crystal	space group	functional	room-temperature resistivity [μΩ cm]
Ta2Ru2CN	Pm	r2SCAN	121